Computed values

| formula | space group | theory | remark | result |
|---|---|---|---|---|
| Bi$_2$HfO$_4$S | #14 | r2SCAN+rVV10 | - | total magnetic moment 0.00 μB/formula unit |
| Mg$_5$InGa intermetallic | #123 | GGA-PBEsol | - | magnetic moment 0.00 μB per formula unit |
| Hg$_{27}$S$_{26}$Br | #216 | HSE | - | magnetic moment 0.00 μB per formula unit |
| manganese germanide (Mn$_2$Ge) | #164 | r²SCAN | - | total magnetic moment 0.00 μB/formula unit |
| scandium aluminum phosphide (Sc$_4$AlP$_5$) | #87 | r²SCAN | - | M$_{tot}$ 0.00 μB per formula unit |
| BaMn$_2$Bi$_2$ intermetallic | #139 | optB88-vdW | - | M$_{tot}$ per f.u. 0.00 μ_B |
| Pu$_4$SeS$_3$ | #221 | GGA-PBEsol | another spin order may be lower | net magnetic moment 22.25 μB per formula unit |
| LaCoSiH | P4/nmm | r2SCAN+rVV10 | - | total magnetic moment 0.00 μB per formula unit |
| fluorite-type lanthanum dihydride | - | PBE0 | - | net magnetic moment 0.00 μB per formula unit |
| MnIr2 | I4/mmm | r²SCAN | - | M$_{tot}$ per f.u. 0.00 μ_B |
| Zn2VO4 | Fd-3m | AM05 | another spin order may be lower | M$_{tot}$ 1.00 μB per formula unit |
| Zr$_3$B$_4$S | #187 | GGA-PBE | - | net magnetic moment 0.00 μB/formula unit |
| TlAl$_7$Cr$_8$Sb$_8$O$_{48}$ | #35 | r²SCAN | the magnetic order is undecided | total magnetic moment 12.00 μB/formula unit |
| BaSBr | P21/c | r²SCAN | - | magnetic moment per formula unit 0.00 μB |
| La4IrPdTe2 | P2/m | r2SCAN+rVV10 | - | total magnetic moment 0.25 μB per formula unit |
| Mn2Ag3 | I4/mmm | r²SCAN | not the ground state | total magnetic moment 8.64 μB/formula unit |